Calculated properties

At the r2SCAN+rVV10 and r2SCAN level, SiP2S6 (No. 146) shows a Raman shift of the strongest line of 384 cm-1, a percentage of the total Raman spectral area in the strongest line of 48, a Raman efficiency of the strongest peak of 2900 ×10⁻⁹ per cm per sr, a Raman scattering efficiency dS/dΩ summed over all modes of 6100 ×10⁻⁹ per cm per sr and a mean ε_∞ of 6.49.
At the r2SCAN+rVV10 and r2SCAN level, bismuth tellurochloride (BiTeCl) (No. 186) shows a Raman shift of the strongest line of 103 cm-1, a percentage of the total Raman spectral area in the strongest line of 42, a Raman efficiency of the strongest peak of 4900 ×10⁻⁹ per cm per sr, a Raman scattering efficiency dS/dΩ summed over all modes of 12000 ×10⁻⁹ per cm per sr and a mean ε_∞ of 8.31.